First-principles data

We ran r2SCAN meta-GGA on Ag6Al6Sc (space group Immm) and found that its E_f is -0.14 eV atom⁻¹.